r²SCAN+U and HSE06 predicts that rhombohedral FeVF6 [R-3] has a frequency of the strongest IR mode of 506 cm-1, an IR intensity of the most intense mode of 1584 km/mol, a total infrared intensity of 3618 km/mol and a max. polar LO freq. of 675 cm-1. r²SCAN+U and HSE06 predicts that monoclinic CrTi2F9 [C2] has a frequency of the strongest IR mode of 520 cm-1, an IR intensity of the most intense mode of 1281 km/mol, a total infrared intensity of 6180 km/mol and a max. polar LO freq. of 719 cm-1. r²SCAN predicts that triclinic BaCa3Si10O6N12 [P1] has a frequency of the strongest IR mode of 835 cm-1, an IR intensity of the most intense mode of 3911 km/mol, a total infrared intensity of 33753 km/mol and a max. polar LO freq. of 1235 cm-1. r²SCAN+rVV10 and r²SCAN predicts that orthorhombic HgCdS2 [Pna21] has a frequency of the strongest IR mode of 202 cm-1, an IR intensity of the most intense mode of 438 km/mol, a total infrared intensity of 1307 km/mol and a max. polar LO freq. of 298 cm-1. r²SCAN+rVV10 and r²SCAN gives tetragonal ZnInGaTe4 [I-4] a frequency of the strongest IR mode of 195 cm-1, an IR intensity of the most intense mode of 261 km/mol, a total infrared intensity of 1010 km/mol and a max. polar LO freq. of 222 cm-1. PBEsol+U gives monoclinic AlRuO4 [P21/c] a frequency of the strongest IR mode of 494 cm-1, an IR intensity of the most intense mode of 2035 km/mol, a total infrared intensity of 9490 km/mol and a max. polar LO freq. of 756 cm-1. r²SCAN gives triclinic LaAu5S4 [P-1] a frequency of the strongest IR mode of 331 cm-1, an IR intensity of the most intense mode of 581 km/mol, a total infrared intensity of 2078 km/mol and a max. polar LO freq. of 355 cm-1. r²SCAN gives monoclinic Be2Sn2AsP3 [C2] a frequency of the strongest IR mode of 562 cm-1, an IR intensity of the most intense mode of 651 km/mol, a total infrared intensity of 2432 km/mol and a max. polar LO freq. of 581 cm-1.